DFT results

formula  symmetry  method  threshold energy for direct absorption of 1 per micrometer [eV]  computed absorption threshold measured from the band-gap energy [eV]  threshold energy for direct absorption of 10 per micrometer [eV]  α at 589 nm (direct transitions only) [per μm]  maximum theoretical PV efficiency for a 0.5-micrometer-thick absorber (direct absorption only) [%]
lanthanum molybdenum oxide La2Mo2O9  P1, No. 1  r2SCAN shifted to the HSE06 gap  4.21  0.06  4.59  0.00  0.0
calcium manganese sulfide Ca2MnS3  Pnma, No. 62  r2SCAN shifted to the HSE06 gap  3.33  0.30  3.75  0.00  1.9
lanthanum scandium sulfide LaScS3  Pnma, No. 62  r2SCAN shifted to the HSE06 gap  2.96  0.17  3.34  0.00  5.2
NZP-type KZr2(AsO4)3  -  r2SCAN shifted to the HSE06 gap  6.55  0.27  6.80  0.00  0.0
lutetium aluminum oxide Lu3AlO6  Cmc2_1, No. 36  r2SCAN shifted to the HSE06 gap  6.27  0.48  6.77  0.00  0.0
chromium niobium oxide CrNbO4  P2/c, No. 13  r2SCAN+U shifted to the HSE06 gap  3.73  0.23  4.28  0.00  0.4
cesium gallium hafnium chloride CsGaHfCl6  P-31c, No. 163  r2SCAN+rVV10 shifted to the HSE06 gap  4.29  0.04  4.29  0.00  0.0
HgNF  P21/c  r2SCAN+rVV10 shifted to the HSE06 gap  3.49  0.52  3.51  0.00  1.1